Computed values

Formula	Symmetry	System	Functional	Result
Co2Na5S5	I4mm	-	r2SCAN	n(Co 3d) per atom summed over filled states 7.4; occupied Co 3d band center relative to the Fermi level -2.71 eV; n(S 3p) per atom summed over filled states 5.1; occupied S 3p band center relative to the Fermi level -2.38 eV
AgMg4Zn3	R-3m	-	r2SCAN	n(Ag 4d) per atom summed over filled states 9.9; occupied Ag 4d band center relative to the Fermi level -5.60 eV; n(Zn 3d) per atom summed over filled states 10; occupied Zn 3d band center relative to the Fermi level -7.73 eV
CdMnS2	P3m1	-	r2SCAN	electron band mass 0.28 m_0
Te6Zr5	P-3m1	Lu on the Zr site (Lu_Zr) (site 1 of 4), 1 in 15	GAM	density of states within about 0.4 eV of the Fermi energy 0.619 states/eV per atom